Q: What does PET-OMAD-S (machine-learned potential) give for AgAuMg2 (P4/mmm)?
A: The cell volume is 69.62 Å³ and the number of atoms in the cell is 4.

Q: What does HSEsol give for CdI6In4 (P4/mnc)?
A: The cell volume is 769.3 Å³ and the number of atoms in the cell is 22.

Task: estimate the r2SCAN+D3(BJ)-ATM result for Bi2GeSTl4 (I-42m).
Answer: cell volume 563.2 Å³ and number of atoms in the cell 16

Q: What does r²SCAN give for H4Na2Zn (Pnma)?
A: The cell volume (28 atoms) is 345.5 Å³.

Task: estimate the SevenNet-l3i5 (machine-learned potential) result for GaN3ScY (P3m1).
Answer: cell volume (6 atoms) 72.38 Å³

Q: What does vdW-DF-C09 give for In3GaN2As2 (R3m)?
A: The cell volume (hexagonal axes, 48 atoms) is 991.9 Å³.

Q: What does GGA-PBEsol give for V3W5 (Im-3m)?
A: The cell volume (16 atoms) is 233.6 Å³.

Task: estimate the r2SCAN+D3(BJ) result for PtSe2 (R-3m).
Answer: cell volume (hexagonal axes, Z = 3) 202.6 Å³ and volume per atom 22.51 Å³

Q: What does GGA-PBE give for Bi2CoIrO6 (P4mm)?
A: The cell volume is 132.5 Å³ and the number of formula units Z is 1.

Task: estimate the SCAN result for CrSn2 (I4/mmm).
Answer: cell volume (Z = 2) 109.8 Å³

Q: What does r²SCAN give for As2RuZr6 (P-62m)?
A: The cell volume (Z = 1) is 179.1 Å³.

Task: estimate the r²SCAN result for tetragonal Ba2MgO7Si2.
Answer: cell volume 366.0 Å³, number of formula units Z 2 and volume per atom 15.25 Å³